ScTiNi4 (F-43m) was studied in DFT (r2SCAN), where its shortest Ni–Ni distance equals 2.38 Å, its nearest-neighbour Sc–Ni distance equals 2.80 Å and its nearest-neighbour Ti–Ni distance equals 2.80 Å.
Within DFT (r2SCAN), RhRu3 (P-6m2, hexagonal) is found to have a shortest Ru–Ru distance of 2.61 Å and a nearest-neighbour Ru–Rh distance of 2.69 Å.